Computed values

Formula, Space group, System, Method, Result
PdAsS, "P213, No. 198", "Pd 3d photoelectron line, reference: palladium, in space group 225", r²SCAN, binding energy relative to the Fermi level 336.60 eV; ΔBE 1.52 eV; initial-state term of the binding energy shift ΔE_B 1.28 eV; final-state contribution to the core-level shift 0.23 eV
AlB2-type TaB2, "P6/mmm, No. 191", "Ta 4f photoelectron line, reference: tantalum, in space group 229", r²SCAN, binding energy relative to the Fermi level 23.58 eV; ΔBE 1.98 eV; initial-state term of the binding energy shift ΔE_B 1.91 eV; final-state contribution to the core-level shift 0.07 eV
hexagonal MgB2, -, Mg 2p3/2 photoelectron line, HSE, binding energy relative to the Fermi level 49.17 eV
FeB-type HfSi, "Pnma, No. 62", "Hf 4f photoelectron line, reference: hafnium, in space group 194", r²SCAN, binding energy relative to the Fermi level 14.33 eV; ΔBE 0.13 eV; initial-state term of the binding energy shift ΔE_B -0.07 eV; final-state contribution to the core-level shift 0.20 eV
β-AuTi3, "Pm-3n, No. 223", "Ti 2p photoelectron line, reference: titanium, in space group 194", r²SCAN, binding energy relative to the Fermi level 453.50 eV; ΔBE -0.30 eV; initial-state term of the binding energy shift ΔE_B -0.29 eV; final-state contribution to the core-level shift -0.01 eV
W2N, P63/mmc, "W 4f core level, reference: tungsten, in space group 229", r²SCAN, binding energy relative to the Fermi level 31.44 eV; ΔBE 0.04 eV; initial-state term of the binding energy shift ΔE_B 0.18 eV; final-state contribution to the core-level shift -0.14 eV
bct In, -, In 3d5/2 photoelectron line, HSE, binding energy relative to the Fermi level 441.45 eV
CrB-type YGe, "Cmcm, No. 63", "Ge 3d photoelectron line, reference: germanium, in space group 227", r²SCAN, binding energy relative to the Fermi level 28.63 eV; ΔBE -0.73 eV; initial-state term of the binding energy shift ΔE_B -0.41 eV; final-state contribution to the core-level shift -0.31 eV
Mg23La6Sb, "Fm-3m, No. 225", Sb 3d5/2 photoelectron line, HSE, binding energy relative to the Fermi level 524.46 eV
NiNbGe, "Pnma, No. 62", "Ge 3d photoelectron line, reference: germanium, in space group 227", r²SCAN, binding energy relative to the Fermi level 28.40 eV; ΔBE -0.96 eV; initial-state term of the binding energy shift ΔE_B -0.71 eV; final-state contribution to the core-level shift -0.25 eV
TaTi7N8, "Fm-3m, No. 225", Ta 4f7/2 photoelectron line, HSE, binding energy relative to the Fermi level 23.77 eV
Nb2B3, "Cmcm, No. 63", "Nb 3d photoelectron line, reference: niobium, in space group 229", r²SCAN, binding energy relative to the Fermi level 203.54 eV; ΔBE 1.24 eV; initial-state term of the binding energy shift ΔE_B 1.14 eV; final-state contribution to the core-level shift 0.10 eV
In4Pd2Sc, "P4/mmm, No. 123", In 3d5/2 photoelectron line, HSE, binding energy relative to the Fermi level 441.26 eV
Ti4AlN3 MAX phase, -, "Al 2p photoelectron line, reference: aluminium, in space group 225", r²SCAN, binding energy relative to the Fermi level 72.13 eV; ΔBE -0.57 eV; initial-state term of the binding energy shift ΔE_B -0.84 eV; final-state contribution to the core-level shift 0.27 eV
NiBi2O6, "P42/mnm, No. 136", "Ni 2p photoelectron line, reference: NiAl, in space group 221", r²SCAN, binding energy relative to the Fermi level 853.13 eV; ΔBE 0.33 eV; initial-state term of the binding energy shift ΔE_B -0.64 eV; final-state contribution to the core-level shift 0.97 eV
alpha-Ta2C, -, "C 1s photoelectron line, reference: graphite, in space group 194", r²SCAN, binding energy relative to the Fermi level 282.86 eV; ΔBE -1.54 eV; initial-state term of the binding energy shift ΔE_B -0.55 eV; final-state contribution to the core-level shift -0.99 eV